DFT results

Calculations on TiNb3 (Fm-3m) with DFT-r2SCAN yield a bare intraband plasma frequency ħω_p of 7.24 eV, an energy of the lowest-lying plasmon of 10.33 eV, a plasmonic quality factor −ε1/ε2 at 633 nm of 0.25, a solar absorptance at zero transmittance of 33 %, a light transmittance τv of a 10 nm layer of 26 % and a ⟨ε2^inter⟩ (800–2500 nm) of 30.
With DFT-r2SCAN, we obtain for Al8Ir4Sc3 (Fm-3m, No. 225) an average Bader charge of Sc of 1.55 e, an average Bader charge of Ir of -4.71 e and an average Bader charge of Al of 1.77 e.
Calculations on InKCs2Cl4 (Cm, No. 8) with DFT-r2SCAN yield a polycrystalline transverse sound velocity of 1.191 km/s and a Debye temperature derived from elastic moduli of 118.3 K.
Calculations on MoSi2-type PdTi2 with vdW-DF3-opt2 yield a density of states within about 0.2 eV of the Fermi energy of 0.634 states/eV per atom and an average Fermi velocity of 4.075 10⁵ m/s.
With DFT-r2SCAN, we obtain for CaAl2SiO6 (P1) an elastic constant C11 of 270 GPa, an elastic constant C12 of 80.0 GPa, an elastic constant C13 of 83.6 GPa, an elastic constant C22 of 258 GPa, an elastic constant C23 of 104 GPa and an elastic constant C33 of 280 GPa.
With DFT-r2SCAN, we obtain for Ga2ZnSe3S (P1, No. 1) (T/K = 300) a lattice thermal conductivity (κl) along [100] of 8.6 W/m·K, a lattice thermal conductivity along the b axis of 8.7 W/m·K and a phonon thermal conductivity parallel to c of 11 W/m·K.
Calculations on OsPb2O5 (Immm, No. 71) with DFT-HSE06 yield a calculated bandgap of 0.0 eV.
Calculations on PtNi4Ti (F-43m, No. 216) with DFT-r2SCAN yield a modulus of the Ti atomic spin moment with SO coupling of 0.19 μ_B, a modulus of the Ni atomic spin moment with SO coupling of 0.34 μ_B and a total ms (with SOC) of 1.09 μB per formula unit.
With r2SCAN+U, we obtain for Fe8SiO28P7 (P1, No. 1) a bulk elastic modulus of 126 GPa.
With r2SCAN+rVV10, we obtain for non-crystalline Al0.49Si0.34La0.17O1.477N0.128 (remark: a learned potential made the glass) a vibrational specific heat (harmonic, T = 100 K) of 0.207 J g⁻¹ K⁻¹, a vibrational specific heat (harmonic, T = 150 K) of 0.330 J g⁻¹ K⁻¹, a vibrational specific heat (harmonic, T = 200 K) of 0.434 J g⁻¹ K⁻¹, a vibrational specific heat (harmonic, T = 250 K) of 0.520 J g⁻¹ K⁻¹, a vibrational specific heat (harmonic, T = 300 K) of 0.589 J g⁻¹ K⁻¹ and a vibrational specific heat (harmonic, T = 400 K) of 0.687 J g⁻¹ K⁻¹.
Calculations on O (P42/mnm, No. 136) (at 1.5 GPa) with DFT-r2SCAN yield a largest local magnetic moment (spin contribution) of 0.660 μ_B.
Calculations on TaHfSi2C4 (P3m1, No. 156) with MS-PBEl yield an average volume per atom of 13 Å^3/atom.